Calculated properties

Within DFT-r2SCAN, Al2Bi2BaO7 (#155) (remark: signs depend on the cell's orientation) is found to have a second-harmonic coefficient (d11) of 4.22 pm/V.